Calculated properties

| crystal | symmetry | theory | result |
|---|---|---|---|
| Rb2GeBr5Cl | I4mm | r²SCAN+rVV10 | electron mass (in the ab plane) 0.36 m_e; electron mass (along c) 0.39 m_e |
| LaCrSnO₆ | P3̄1c, no. 163 | r²SCAN+U | electron mass (in the ab plane) 4.2 m_e; electron mass (along c) 3.8 m_e |
| Cd₂Fe(PO₄)₂ | P1̄, no. 2 | r²SCAN+U | electron mass (at 12° from [101]) 0.44 m_e; electron mass (at 16° from b) 0.47 m_e; electron mass (at 26° from [10−1]) 0.50 m_e |
| ordered K₁.₅Na₀.₅HfO₃ | C2/m, no. 12 | r²SCAN | electron mass (at 3° from the normal to the bc plane) 0.88 m_e; electron mass (along b) 0.91 m_e; electron mass (at 3° from c) 1.1 m_e |
| CsNd2Ag3Te5 | Cmcm | r²SCAN+rVV10 | electron mass (along a) 0.24 m_e; electron mass (along c) 1.2 m_e; electron mass (along b) 1.3 m_e |
| FrZnCmS₃ | Cmcm, no. 63 | r²SCAN+rVV10 | electron mass (along a) 0.60 m_e; electron mass (along c) 2.1 m_e; electron mass (along b) 3.6 m_e |
| C13H9BrN2 | P-1 | r²SCAN+rVV10 | electron mass (normal to the ac plane) 0.42 m_e; electron mass (at 4° from a) 2.2 m_e; electron mass (at 5° from the normal to the ab plane) 7.8 m_e |
| C5H9N3S | P-1 | r²SCAN+rVV10 | electron mass (at 19° from [01−1]) 1.0 m_e; electron mass (at 11° from [011]) 4.8 m_e; electron mass (at 4° from the normal to the bc plane) 36 m_e |
| SrHTe | R3m | r²SCAN+rVV10 | electron mass (in the ab plane) 0.52 m_e; electron mass (along c) 0.77 m_e |
| NaPu2Br6 | R3 | r²SCAN+rVV10 | electron mass (in the ab plane) 29 m_e; electron mass (along c) 5.6 m_e |
| Cs2Mn(AsO4)(CO3) | P21/m | r²SCAN+U | electron mass (along a) 7.4 m_e |
| Cs₃AsO₄ | Pnma, no. 62 | r²SCAN | electron mass (along c) 0.45 m_e; electron mass (along b) 0.45 m_e; electron mass (along a) 0.46 m_e |
| Ba3PoSe2 | P-3m1 | r²SCAN+rVV10 | electron mass (in the ab plane) 0.40 m_e; electron mass (along c) 0.42 m_e |
| K3LiCr2O8 | P-3m1 | r²SCAN | electron mass (in the ab plane) 8.1 m_e; electron mass (along c) 11 m_e |
| CaMnPa₂O₈ | Cmmm, no. 65 | r²SCAN | electron mass (along b) 10 m_e; electron mass (along a) 14 m_e; electron mass (along c) 14 m_e |
| K₂Sn₃Br₈ | C2/m, no. 12 | r²SCAN+rVV10 | electron mass (along b) 0.36 m_e; electron mass (at 2° from c) 0.56 m_e; electron mass (at 2° from the normal to the bc plane) 1.3 m_e |
| Li3Y2PuS6 | C2/m | r²SCAN | electron mass (along b) 5.3 m_e; electron mass (along [10−1]) 12 m_e |
| Rb₃AlBi₂ | Ibam, no. 72 | r²SCAN+rVV10 | electron mass (along a) 0.098 m_e; electron mass (along c) 0.12 m_e; electron mass (along b) 0.13 m_e |
| C10H11N3O | Cc | r²SCAN+rVV10 | electron mass (at 8° from c) 2.6 m_e; electron mass (along b) 14 m_e; electron mass (at 8° from the normal to the bc plane) 33 m_e |
| SrNdAuTe₃ | Cmcm, no. 63 | r²SCAN+rVV10 | electron mass (along a) 0.34 m_e; electron mass (along c) 1.2 m_e; electron mass (along b) 1.7 m_e |
| LiBiTi2O6 | R3 | r²SCAN | electron mass (in the ab plane) 3.6 m_e; electron mass (along c) 2.4 m_e |
| WMo₂Se₂S₄ | P3m1, no. 156 | r²SCAN+rVV10 | electron mass (in the ab plane) 0.44 m_e |
| CaCrO₄ | Cmcm, no. 63 | r²SCAN | electron mass (along a) 2.9 m_e; electron mass (along c) 6.5 m_e; electron mass (along b) 8.5 m_e |
| Ag2CuRhF6 | P21/c | r²SCAN | electron mass (normal to the ab plane) 0.49 m_e; electron mass (along a) 0.50 m_e; electron mass (along b) 0.50 m_e |